Al3Zn2La2 in C2/m, #12 was studied in r²SCAN, where its Fermi-level DOS projected onto La 5d orbitals (per eV per La atom) equals 0.71, its Fermi-level DOS projected onto La 4f orbitals (per eV per La atom) equals 0.083, its Fermi-level DOS projected onto Zn 3d orbitals (per eV per Zn atom) equals 0.010 and its Fermi-level DOS projected onto Al 3p orbitals (per eV per Al atom) equals 0.28.
Within PBEsol, Se incorporated on the Te sublattice in SbGaS2Te in Cc, #9 (substituted fraction x = 1/6) is found to have a substitution energy E_sub of -0.30 eV.
Within r²SCAN+U, V3Zn2LiO8 in C2/c, #15 is found to have an electron effective mass of 3.40 m₀.
BiFeB2O6 in R-3, #148 was studied in r²SCAN+U, where its electron effective mass equals 20.00 m₀.